{"formula": "RuNbO4", "sg": "P-421m", "xc": "r2SCAN", "unit-cell volume [Å³]": 133.3, "number of atoms in the cell": 12}
{"formula": "rhombohedral Zr₆MnCo₁₂ZnAl₆", "sg": "R3̄", "xc": "PBEsol", "volume of the unit cell (hexagonal axes, 78 atoms) [Å³]": 1074}
{"formula": "KLaSi(CN2)4", "sg": "P21212", "xc": "r²SCAN+rVV10", "cell volume [Å³]": 487.8, "number of atoms in the cell": 30}
{"formula": "Rb2UI4F2", "sg": "C2/m", "xc": "r²SCAN+U", "volume of the conventional unit cell (18 atoms) [Å³]": 710.8, "volume per atom [Å³]": 39.49}
{"formula": "trigonal SnGe₂Se₃", "sg": "P3m1", "xc": "PBE", "cell volume [Å³]": 150.5, "number of formula units Z": 1}
{"formula": "thortveitite-type Y₂Si₂O₇", "xc": "PET-OMat-S (machine-learned potential)", "unit-cell volume (Z = 2) [Å³]": 293.1}
{"formula": "Hg3ZnTe4", "sg": "I-42m", "xc": "r²SCAN+rVV10", "unit cell volume (16 atoms) [Å³]": 526.6, "volume per atom [Å³]": 32.91}
{"formula": "AgI3", "sg": "R-3m", "xc": "MS0", "volume of the unit cell (hexagonal axes, 12 atoms) [Å³]": 476.2}